Computed values

Mn3GaC (space group Pm-3m, #221) by PET-OMat-S (machine-learned potential) -> conventional cell volume 54.98 Å³, number of atoms in the cell 5
MgCdHgSe3 (space group Cm, #8) by LDA -> unit-cell volume (12 atoms) 320.7 Å³
α-titanium by PBE -> unit cell volume 34.74 Å³, number of atoms in the cell 2, volume per atom 17.37 Å³
YGaO3 (space group R32, #155) by PBEsol -> unit cell volume (hexagonal axes, 30 atoms) 359.2 Å³
RuW2NbO8 (space group Cmmm) by MACE-MPA-0 (machine-learned potential) (remark: doubtful: it relaxed to a cell whose proportions differ from the given one's by over 8%) -> cell volume 288.3 Å³, number of formula units Z 2
ordered Zn0.8Hg0.2S (space group R3m, #160) by PET-MAD-S 1.6 (machine-learned potential) -> volume of the unit cell (hexagonal axes) 622.8 Å³, number of atoms in the cell 30
Hf2C (space group P4_2/mnm, #136) by PBEsol -> volume of the unit cell (Z = 2) 96.04 Å³
PtCu2 (space group C2/m, #12) by r2SCAN+rVV10 -> volume of the conventional unit cell (12 atoms) 152.4 Å³, volume per atom 12.70 Å³
Ga2S2Te (space group I4_1md, #109) by SevenNet-l3i5 (machine-learned potential) -> unit cell volume (Z = 4) 543.1 Å³, volume per atom 27.15 Å³
BiAs7O12 (space group P1) by rev-vdW-DF2 -> unit cell volume (Z = 1) 302.8 Å³
Mg2PbZnSe4 (space group I-42m) by WC -> cell volume 452.7 Å³, number of formula units Z 2
CuMgO2 (space group Cmme, #67) by r2SCAN -> volume of the conventional unit cell 150.7 Å³, number of atoms in the cell 16
ThPd2Al3 (space group P6/mmm, #191) by r2SCAN -> volume of the unit cell (Z = 1) 108.7 Å³
SrInVO4 (space group I4mm, #107) by r2SCAN (remark: doubtful: the cells may be in different spin or electronic states, so their differences needn't come from the stated change) -> unit cell volume (14 atoms) 184.1 Å³, volume per atom 13.15 Å³
YScAg4 (space group Cmmm, #65) by r2SCAN -> unit cell volume (12 atoms) 238.9 Å³
WS3 (tungsten(VI) sulfide) (space group Imma, #74) by PET-OMat-S (machine-learned potential) -> cell volume V 320.6 Å³, number of formula units Z 4
CaMnRhAs2 (space group F222, #22) by r2SCAN -> volume of the unit cell (20 atoms) 349.2 Å³, volume per atom 17.46 Å³
Co4V2Si3Ge (space group Amm2, #38) by PBEsol (remark: doubtful) -> unit-cell volume 247.4 Å³, number of formula units Z 2, volume per atom 12.37 Å³
HfNbSn (space group I4/mmm, #139) by PET-OMat-S (machine-learned potential) -> unit-cell volume 254.1 Å³, number of atoms in the cell 12
Ba2CaZr2O7 (space group Cmc2_1, #36) by r2SCAN -> unit cell volume (Z = 4) 735.8 Å³, volume per atom 15.33 Å³
CuTh2Te6 (space group Pm, #6) by LDA -> unit-cell volume 265.7 Å³, number of atoms in the cell 9, volume per atom 29.52 Å³
CrPS2 (space group C2/m, #12) by HSE12s -> cell volume (8 atoms) 147.2 Å³
Ba2CoGa (space group R3m, #160) by MS-B86bl -> volume of the conventional unit cell (hexagonal axes, Z = 3) 433.5 Å³
C4H9PO4Se (space group Pc) by r2SCAN+rVV10 -> unit cell volume 416.3 Å³, number of atoms in the cell 38
HfNbO4 (space group P-4m2) by LDA -> volume of the conventional unit cell (Z = 1) 61.84 Å³
Mg2ZnCd3Se4Te2 (space group P1) by PET-OMAD-S (machine-learned potential) -> conventional cell volume 341.2 Å³, number of formula units Z 1, volume per atom 28.43 Å³
NiCu2Al3 (space group P4/mmm, #123) by PET-OMat-S (machine-learned potential) -> volume of the unit cell (Z = 1) 76.58 Å³
LaC8 (space group P6/mmm) by r2SCAN -> unit cell volume (Z = 1) 101.3 Å³
chalcopyrite lithium aluminum ditelluride by r2SCAN+rVV10 -> conventional cell volume (16 atoms) 476.2 Å³
ordered Sn0.5Ge0.5O2 (space group P-42_1m, #113) by rigid-ion Morse (force field) -> cell volume 127.5 Å³, number of atoms in the cell 12, volume per atom 10.63 Å³
GaAlO3 (space group Pm-3m, #221) by r2SCAN -> unit cell volume 47.54 Å³, number of atoms in the cell 5
RuIr5 (space group Cmmm, #65) by PBEsol -> volume of the unit cell 167.0 Å³, number of atoms in the cell 12